First-principles data

formula; symmetry; case; functional; remark; result
wurtzite gallium nitride; -; gallium-site indium next to lithium in an interstitial position; HSE06 hybrid DFT; shallow levels aren't counted; only stable charge 1 e
Cd1 Cl6 Ir1 Na1; No. 163; -; r2SCAN+rVV10; -; "nearest neighbours (Ir–Cl) 2.35 Å; nearest neighbours (Cd–Cl) 2.62 Å; nearest neighbours (Na–Cl) 2.79 Å"
Al1 As1 Cd1 Se1; No. 160; aluminum-site iron, at the defect's most favorable μ limit; r2SCAN+rVV10 with HSE06 band edges; -; formation energy with Fermi level in mid gap 1.16 eV
Ag1 Cu1 Si2 Sr1; No. 119; -; r2SCAN meta-GGA; -; "nearest neighbours (Si–Si) 2.38 Å; nearest neighbours (Ag–Si) 2.54 Å; nearest neighbours (Cu–Si) 2.54 Å; nearest neighbours (Sr–Si) 3.26 Å"
ordered Ba0.25Ca0.75CO3; No. 155; -; r2SCAN meta-GGA; -; r2SCAN gap without the coupling 5.41 eV
ZnMn2Te4; I41/amd; Cd substituting for Zn, 1 in 4; BLYP; -; "density of states within about 0.4 eV of the Fermi level 0.494 states/eV per atom; spin polarisation near the Fermi level 48.47 %; net spin moment of the cell 31.64 μB; largest spin moment on one atom 4.017 μB"
Au1 Ru1 Sc2; No. 123; -; r2SCAN meta-GGA; -; "quadrupole coupling size (Ru) 84.0 MHz; highest NQR line (Ru) 25.2 MHz"
amorphous Ge0.22Sb0.2Se0.19S0.39; -; -; r2SCAN+rVV10; "a learned potential made the glass; this method failed its lab check; its conductivities tend to be low"; "Allen-Feldman thermal conductivity at 300 K 0.180 W/(m K); thermal diffusivity at 300 K 0.130 mm²/s"